Within rVV10, At<sub>6</sub>GaIn [C2] is found to have a volume of the unit cell of 662.1 Å³, a number of atoms in the cell of 16 and a volume per atom of 41.38 Å³.